Calculated properties

triclinic SnVO(PO<sub>4</sub>) [P-1, No. 2] was studied in r2SCAN+U, where its specific heat capacity at constant volume c<sub>V</sub> (T = 298 K) equals 0.498 J g⁻¹ K⁻¹.

FeZr6Cl14 [Cmce] was studied in r2SCAN+rVV10, where its specific heat capacity at constant volume c<sub>V</sub> (T = 298 K) equals 0.439 J g⁻¹ K⁻¹.